Computed values

1. Ho2HfS5 in Pnma: r2SCAN meta-GGA upper limit of the phonon spectrum 371 cm-1, frequency of the highest longitudinal optical (LO) mode at the Γ point 371 cm-1, arithmetic mean of the phonon frequencies 200 cm-1, Debye temperature ΘD based on the mean phonon frequency ⟨ω⟩ 383 K, widest gap in the phonon density of states 0 cm-1, zero-point energy 37.2 meV per atom
2. Na2Tl2B10O17 in C2/c, No. 15: r2SCAN meta-GGA incompressibility 24 GPa
3. ordered Mg0.25Cd0.75Se in P-43m, No. 215: r²SCAN+rVV10 ΔE_hull 8 meV per atom, E_coh 2.98 eV/atom, ρ 5.06 g/cm^3
4. F-43m CdTe(111)B on Pnma Ca2Ge(001), fit 2: r²SCAN+rVV10 ideal work of separation (W_sep) 1.25 J m⁻², shortest interfacial contact distance 2.83 Å, interface dipole 1.80 eV